Simulation summary

SrIn<sub>2</sub>S<sub>4</sub> (Cccm) / PBE / unit cell volume 752.1 Å³ / number of formula units Z 4 / volume per atom 26.86 Å³
Ti<sub>6</sub>Ga<sub>2</sub>N (P-3m1) / HSE12s / unit cell volume 131.7 Å³ / number of atoms in the cell 9 / volume per atom 14.64 Å³
Ac<sub>5</sub>SbSe<sub>4</sub> (P6<sub>3</sub>/mmc) / r2SCAN+rVV10 / unit cell volume 657.8 Å³ / number of atoms in the cell 20
Mg<sub>3</sub>Se<sub>2</sub>S (Cmc2<sub>1</sub>) / PBEsol / unit cell volume 596.8 Å³ / number of atoms in the cell 24